TlSrInF6 (space group Imma) by DFT-r2SCAN -> VB1–VB2 splitting 0.01 eV
YAuS2 (space group C2/c) by r2SCAN+rVV10 -> VB1–VB2 splitting 0.03 eV
C12H9N3O2S (space group P-1) by r2SCAN+rVV10 -> VB1–VB2 splitting 0.00 eV
Li2Ba3V2O7Cl4 (space group C2/m) by DFT-r2SCAN -> VB1–VB2 splitting 0.11 eV
LiIn2S3I (space group Cm) by r2SCAN+rVV10 -> VB1–VB2 splitting 0.29 eV
YBiSe3 (space group P21/m) by r2SCAN+rVV10 -> VB1–VB2 splitting 0.24 eV
C4H10N12O2 (space group Cc) by r2SCAN+rVV10 -> VB1–VB2 splitting 0.00 eV
TbZn3As3 (space group P63/mmc) by DFT-r2SCAN -> VB1–VB2 splitting 0.00 eV
Cs2Rb3AtO6 (space group C2/m) by DFT-r2SCAN -> VB1–VB2 splitting 0.00 eV
Ca3Ga3N5 (space group P-1) by DFT-r2SCAN -> VB1–VB2 splitting 0.15 eV
C9H14Br4 (space group P-1) by r2SCAN+rVV10 -> VB1–VB2 splitting 0.01 eV
AgHg2I (space group R3m) by r2SCAN+rVV10 -> VB1–VB2 splitting 1.82 eV
Na3AlAs2 (space group Ibam) by DFT-r2SCAN -> VB1–VB2 splitting 0.16 eV
AcCuCl4 (space group I41/a) by r2SCAN+rVV10 -> VB1–VB2 splitting 0.00 eV
Na5At4Cl (space group I4/mmm) by r2SCAN+rVV10 -> VB1–VB2 splitting 0.00 eV
ordered BaTe0.75Se0.25 (space group Cmmm) by r2SCAN+rVV10 -> VB1–VB2 splitting 0.00 eV
CsAg2Sc3Se6 (space group C2/m) by r2SCAN+rVV10 -> VB1–VB2 splitting 0.01 eV
alpha-lithium antimonide by DFT-r2SCAN -> VB1–VB2 splitting 0.00 eV
TlBaSCl (space group R3m) by r2SCAN+rVV10 -> VB1–VB2 splitting 0.57 eV
Ti4Ge(PO4)6 (space group R3) by r2SCAN+U -> VB1–VB2 splitting 0.00 eV
BaPtO2 (space group Cmcm) by DFT-r2SCAN -> VB1–VB2 splitting 0.48 eV
CuInHfTe3 (space group P21/m) by r2SCAN+rVV10 -> VB1–VB2 splitting 0.08 eV
Hg3O(AsO4) (space group P21/c) by DFT-r2SCAN -> VB1–VB2 splitting 0.00 eV
barium bismuth titanate (space group I4/mmm) by DFT-r2SCAN -> VB1–VB2 splitting 0.00 eV